At the SevenNet-l3i5 (machine-learned potential) level, orthorhombic AlGaB₂Sb₄ in Amm2, orthorhombic shows a conventional cell volume (16 atoms) of 380.0 Å³ and a volume per atom of 23.75 Å³.